formula & symmetry & theory & result \\
\hline
trigonal YHfZr & P3m1 & SevenNet-l3i5 (machine-learned potential) & volume of the unit cell (Z = 1) 77.98 Å³ \\
tetragonal Ba$_2$Sr$_2$Ca$_4$Si$_3$Ge & I4mm & PET-OMAD-S (machine-learned potential) & volume of the unit cell 756.7 Å³; number of formula units Z 2; volume per atom 31.53 Å³ \\
monoclinic Mg$_2$NiIrO$_6$ & P2$_1$/c & r2SCAN+U & volume of the unit cell 198.6 Å³; number of formula units Z 2 \\
tetragonal Cd$_3$SnSe$_4$ & I$\bar{4}$2m & LDA & volume of the unit cell 473.3 Å³; number of atoms in the cell 16; volume per atom 29.58 Å³ \\
tetragonal LiPbIrF$_6$ & I$\bar{4}$ & r²SCAN & volume of the unit cell 245.9 Å³; number of atoms in the cell 18 \\
tetragonal Sc$_4$RuAg$_3$ & P4/mmm & r2SCAN+rVV10 & volume of the unit cell (Z = 1) 149.8 Å³ \\
Li2BaCaP2 & P-3m1 & LDA & volume of the unit cell 123.4 Å³; number of atoms in the cell 6; volume per atom 20.57 Å³ \\
orthorhombic Y$_2$TiO$_5$ & Pnma & r2SCANh & volume of the unit cell (Z = 4) 426.2 Å³ \\
β-quartz SiO$_2$ & - & BKS (force field) & volume of the unit cell 124.3 Å³; number of atoms in the cell 9 \\
tetragonal ZnSn$_4$S$_5$ & I4/mmm & SevenNet-l3i5 (machine-learned potential) & volume of the unit cell (Z = 2) 496.4 Å³ \\
monoclinic TiMoAl$_4$ & C2/m & PBEsol & volume of the unit cell (24 atoms) 364.3 Å³ \\
cubic KBaHf$_2$O$_6$ & Fm$\bar{3}$m & PET-OMat-S (machine-learned potential) & volume of the unit cell 588.0 Å³; number of formula units Z 4; volume per atom 14.70 Å³ \\